Calculations on holes in K2Pt in Fm-3m with HSE06+SOC (remark: The holes are so heavy that they may hop rather than move in bands, which the calculation assumes) yield a Seebeck coefficient α for a doping density of 1e+19/cm³ at 900 K of 738 μV K⁻¹, a Seebeck coefficient α for a doping density of 1e+20/cm³ at 900 K of 540 μV K⁻¹ and a Seebeck coefficient α for a doping density of 1e+21/cm³ at 900 K of 342 μV K⁻¹. Calculations on the In self-interstitial in SrIn2S4 in Fddd (at the allowed chemical potentials that minimize its formation energy) with r²SCAN+rVV10 with HSE06 band edges (remark: further charges may be stable) yield a midgap formation energy of 0.51 eV. Calculations on CaMn2F6 in P42/mnm with r²SCAN+U yield a net spin moment of 0.00 μB/atom. Calculations on Co5CrO12 in P-1 with r²SCAN+U+rVV10 yield a me* along [110] of 6.5 m₀. With r²SCAN, we obtain for ScNiIrSi2 in I-4m2 a number of 3p electrons per silicon atom in filled states of 3.1 and a silicon 3p band centre (filled states only, Fermi level at zero) of -4.49 eV. With r²SCAN with HSE06 band edges, we obtain for Si on Ga's site in Ga2O3 in Pbcn (in the growth that favours it most) a charge-state +1 formation energy (EF at the VB maximum) of -2.07 eV and a charge-state 0 formation energy (EF at the VB maximum) of 2.21 eV. Calculations on the (102) surface of CaCu4P3 in P4/mmm (ending in Cu over P) with r²SCAN yield an isotropic surface stress f (tensile positive) of 0.8 N/m. With r²SCAN+rVV10, we obtain for a-Si0.61Bi0.39O1.8 (remark: a learned potential made the glass) a density of 4.99 g/cc. Calculations on NiRh2Pt6 in C2/m with r²SCAN yield an intraband plasma frequency of 5.15 eV, a root-mean-square Fermi velocity of 3.70 ×10⁵ m/s, a λ × ρ0 of 7.98 ×10⁻¹⁶ Ω m², a lowest free-carrier plasma energy of 3.19 eV, a largest principal plasma frequency of 6.47 eV and an electrical resistivity times electron mean free path (ρ·λ) for transport along the best axis of 5.15 ×10⁻¹⁶ Ω m². Calculations on Fr4CuBr3 in Cmmm with r²SCAN yield a median energy of optical transitions of 7.547 eV. Calculations on Ba in Al at 450 K with r²SCAN yield a Gibbs energy of GB segregation of -2.464 eV, a ΔE_seg (deepest site) of -3.551 eV and a lattice volume expansion per solute atom of 32.798 Å³. With r²SCAN, we obtain for BaSr7 in P-6m2 a shortest Sr–Sr distance of 4.31 angstrom and a first-neighbor distance r(Ba–Sr) of 4.35 angstrom. Calculations on BaCa2Zn in Cmcm with r²SCAN yield a principal EFG component Vzz at the Ba site of -7.47 ×10²¹ V/m², a Ba quadrupolar asymmetry parameter ηQ of 0.02, a size of the Ba NMR quadrupolar coupling CQ of 42.6 MHz, a position of the highest-frequency peak in the barium NQR spectrum of 21.3 MHz, a principal EFG component Vzz at the Ca site of -0.83 ×10²¹ V/m² and a Ca quadrupolar asymmetry parameter ηQ of 0.97. Calculations on NiPtO4 in Cmmm (temp. 600 K) with r²SCAN+U yield a median mean free path of heat-carrying phonons of 25 nm, a median heat-carrier speed of 3.3 km/s and a median lifetime of heat-carrying phonons of 7.5 ps. With r²SCAN+rVV10 with HSE06 band edges, we obtain for a monoclinic HfO2(11-1)/tetragonal CdZnTe2(100) [zincblende (110)] junction a valence band offset (HfO2 relative to CdZnTe2) of -2.55 eV and a conduction band offset (HfO2 relative to CdZnTe2) of 1.58 eV. With MS0, we obtain for K2CdThTe4 in P2/m a harmonic mean of the directional hole effective masses of 0.582 m₀. Calculations on LiAmSe2 in R-3m with r²SCAN yield a spectral width of the indefinite-permittivity range of 0.00 eV and an avg. Im ε_inter for λ from 800 to 2500 nm of 3.5. Calculations on Zr4AuSnC2 in P-6m2 with r²SCAN yield a first-neighbor distance r(Zr–C) of 2.31 angstrom, a first-neighbor distance r(Zr–Au) of 2.96 angstrom and a first-neighbor distance r(Zr–Sn) of 3.11 angstrom. With r²SCAN, we obtain for ZrTi2Ga5 in I4/mmm a bulk modulus B of 116 GPa. With r²SCAN, we obtain for Ca2Ir2Al in C2/c a real part of the dielectric function at 633 nm of 2.4 and an Im(ε) at 633 nm of 16. Calculations on Ca2MgN2 in P21/c (at 300 K) with r²SCAN yield a lattice contribution to the thermal conductivity along a within one grain of size 100 nm of 3.7 W m⁻¹ K⁻¹, a single-grain lattice thermal conductivity κl (b axis, 100 nm grain) of 4.5 W m⁻¹ K⁻¹ and a lattice thermal conductivity κL of an individual 100 nm crystallite along the c axis of 4.8 W m⁻¹ K⁻¹. Calculations on a-Sn0.6Ga0.31W0.09O1.94 with r²SCAN+rVV10 (remark: a learned potential made the glass; this method failed its lab check; its conductivities tend to be low) yield a thermal conductivity (Allen-Feldman, 600 K) of 0.916 W m⁻¹ K⁻¹. Calculations on LaY2LuO6 in P3m1 (-1.5% biaxial strain in the (0001) plane, other dimensions held) with GGA-PBEsol yield a minimum optical phonon frequency ω_min at the Γ point (imaginary modes negative) of 71.91 cm⁻¹, an ε∞ (isotropic average) of 4.686, a n_avg (long-wavelength limit, mean over directions) of 2.165 and a birefringence Δn (ne − no) of -0.037. With r²SCAN, we obtain for TiFeSb4 in P4/nbm a density of 7.65 g/cc, an E_hull (compound itself excluded from the hull) of 153 meV atom⁻¹ and a cohesive energy per atom of 3.31 eV/atom.